Computed values

Crystal & Space group & Theory & Remark & Result \\
\hline
tetragonal Ga2Rh2CoMnTi2 & P-4m2, #115 & r2SCAN & - & elastic tensor component C11 287 GPa; elastic tensor component C12 67.8 GPa; elastic tensor component C13 143 GPa; elastic tensor component C33 185 GPa; elastic tensor component C44 112 GPa; elastic tensor component C66 42.3 GPa \\
Pa-3 PdSb2(100) contact on Fm-3m SrPo(100) & - & r2SCAN+rVV10 with HSE06 band edges & this method failed a lab check: a barrier's change between two metals on one substrate & electron Schottky barrier 1.52 eV; hole Schottky barrier -0.03 eV \\
orthorhombic silver metasilicate & P212121, #19 & HSE06 & - & theoretical minimum direct energy gap 2.03 eV \\
AgPd2Se3 & P-3m1 & HSE06 & - & theoretical band gap 0.18 eV \\
monoclinic Tl2Ag2NpSe4 (thallium silver neptunium selenide) & C2/m, #12 & r2SCAN+rVV10 & - & principal component of the electric field gradient at the thallium site -3.95 ×10²¹ V/m²; asymmetry parameter η of the Tl EFG tensor 0.11; principal component of the electric field gradient at the silver site 0.82 ×10²¹ V/m²; asymmetry parameter η of the Ag EFG tensor 0.19 \\
monoclinic intermetallic Pd8AlBi2 & C2/m, #12 & r2SCAN & - & bismuth 6p occupation number per atom 3.0; occupied Bi 6p band centre relative to EF -3.96 eV \\
WRhCu2 & P4/mmm & PBEsol & - & lowest optical phonon frequency at Γ (imaginary shown as negative) 111.8 cm^-1; phonon-limited basal-plane resistivity at 300 K 31.36 uOhm cm; phonon-limited resistivity along the c axis at 300 K 68.85 uOhm cm; electron-phonon coupling constant λ 0.818; electronic mean free path at T = 300 K 2.100 nm \\
hexagonal intermetallic Mg2RhGa3 & P63/mmc, #194 & r2SCAN & - & elastic tensor component C11 147 GPa; elastic tensor component C12 72.0 GPa; elastic tensor component C13 66.5 GPa; elastic tensor component C33 195 GPa; elastic tensor component C44 44.4 GPa \\